formula & space group & method & result \\
\hline
RhLa$_{2}$Ca & P6$_{3}$/mmc, no. 194 & r2SCAN & La quadrupolar coupling constant C$_{Q}$ (absolute value) 8.37 MHz; highest zero-field quadrupole resonance frequency of the La nuclei 1.79 MHz; EFG V$_{zz}$ (Rh) -1.06 ×10²¹ V/m²; quadrupole asymmetry parameter for rhodium 0.00 \\
Hf2ZrS6 & P-31m & rev-vdW-DF2 & average volume per atom 22 A^3/atom \\